Calculated properties

AM05 predicts that TaTiCN (R3m) has a cell volume V (hexagonal axes, 12 atoms) of 122.4 Å³.

GGA-PBE gives InGaN<sub>2</sub> (P3m1, No. 156) a cell volume V of 56.35 Å³ and a number of formula units Z of 1.